[r2SCAN+rVV10] YSiI (P3̄m1): exfoliation energy (E_exf) = 15.18 meV/Å²
[r2SCAN+U+rVV10] CuGa₂(SeO₃)₄ (P2₁/c): exfoliation energy (E_exf) = 20.1 meV/Å²